First-principles data

At the DFT (r2SCAN) level, amorphous SiO2/HfO2 with an oxide layer of 50% Ba and 50% W (remark: a learned potential made the glass) shows an added thickness of 3.69 Å and an energy per cation from its crystalline oxide of -1.15 eV.